formula  symmetry  theory  remark  result
YZn  Fm3̄m, #225  PET-OMAD-S (machine-learned potential)  -  conventional cell volume 197.8 Å³; number of atoms in the cell 8
Ag₅Fe₃In₂S₁₀  Pm, #6  r2SCAN+rVV10  -  conventional cell volume 438.0 Å³; number of formula units Z 1
Ba₄Pt₃Au  Pmm2, #25  r²SCAN  -  conventional cell volume 244.3 Å³; number of atoms in the cell 8
V3In  Pm-3n  r²SCAN  -  conventional cell volume (Z = 2) 121.4 Å³
ZnSc4Zr  P4/mmm  MACE-MPA-0 (machine-learned potential)  -  conventional cell volume (Z = 1) 135.3 Å³; volume per atom 22.54 Å³
ordered In₀.₈Al₀.₂P  R3m, #160  rev-vdW-DF2  -  conventional cell volume (hexagonal axes) 758.0 Å³; number of atoms in the cell 30; volume per atom 25.27 Å³
Ru₂FeSn  Fm3̄m, #225  GGA-PBE  -  conventional cell volume 241.4 Å³; number of formula units Z 4; volume per atom 15.09 Å³
ZnAs2  I4122  optB88-vdW  -  conventional cell volume 272.0 Å³; number of atoms in the cell 12
SnN₂S₂  C2/m, #12  r2SCAN+rVV10  -  conventional cell volume 220.4 Å³; number of atoms in the cell 10; volume per atom 22.04 Å³
NbVBr₆  R3̄, #148  r2SCAN+U  -  conventional cell volume (hexagonal axes, Z = 3) 662.4 Å³
Ag₆ZnF₁₂  R3̄, #148  r²SCAN  -  conventional cell volume (hexagonal axes, 57 atoms) 809.4 Å³
Na₂CrO₄  I4̄2m, #121  PET-OMat-S (machine-learned potential)  -  conventional cell volume (14 atoms) 254.4 Å³
Cd₂Zn₄TeSSe₄  P1, #1  GGA-PBEsol  -  conventional cell volume 293.2 Å³; number of atoms in the cell 12
K₃InAs₂  Ibam, #72  r2SCAN+rVV10  -  conventional cell volume 790.3 Å³; number of atoms in the cell 24
SrMnZnP  P4/nmm, #129  HSE  doubtful  conventional cell volume (Z = 2) 191.4 Å³
CaY₃Co₂N₆  Cm, #8  r²SCAN  -  conventional cell volume (Z = 2) 301.9 Å³
ordered Ba₂Si₀.₅Ge₀.₅O₄  Pmn2₁, #31  r²SCAN  -  conventional cell volume (28 atoms) 460.9 Å³; volume per atom 16.46 Å³
hcp Ba  -  GGA-PBEsol  -  conventional cell volume 116.7 Å³; number of atoms in the cell 2
PbBi₄Te₇  P3̄m1, #164  optB86b-vdW  -  conventional cell volume 415.2 Å³; number of atoms in the cell 12
CdSb₂  I4₁22, #98  optB88-vdW  -  conventional cell volume 390.3 Å³; number of formula units Z 4
Sn2SiGeO8  Pmmn  rigid-ion Morse (force field)  -  conventional cell volume 250.1 Å³; number of atoms in the cell 24
Zn₂Si₃O₈  P4₃32, #212  r²SCAN  -  conventional cell volume 495.6 Å³; number of atoms in the cell 52
ZnSnO₂  P4/nmm, #129  revPBE+D3  -  conventional cell volume (Z = 2) 117.6 Å³
Sc₂RhGeSi  C2/m, #12  r²SCAN  -  conventional cell volume (Z = 4) 347.1 Å³